Simulation summary

L12 Ir3Ti by PBEsol+DMFT => electronic specific heat coefficient 6.964 mJ/(mol K²)
Cr2Mn4Ga3N3 in C2/c by DFT-r2SCAN => energy above the convex hull 60 meV/atom, cohesive energy of the solid 4.02 eV atom⁻¹, total density of states (TDOS) at E_F 0.29 per eV per atom, bare Sommerfeld coefficient 8.0 mJ/(mol K²), crystal density 6.62 g/cc
orthorhombic PdSc3 in Pnma, No. 62 by DFT-r2SCAN => energy above the convex hull 35 meV/atom, cohesive energy of the solid 4.51 eV atom⁻¹, total density of states (TDOS) at E_F 1.18 per eV per atom, bare Sommerfeld coefficient 11.16 mJ/(mol K²), crystal density 4.60 g/cc
orthorhombic Cr2MnSbO8 in Cmmm, No. 65 by r2SCAN+U => energy above the convex hull 19 meV/atom, total density of states (TDOS) at E_F 0.17 per eV per atom, bare Sommerfeld coefficient 4.7 mJ/(mol K²), crystal density 5.62 g/cc, energy of formation including the spin-orbit interaction -1.954 eV atom⁻¹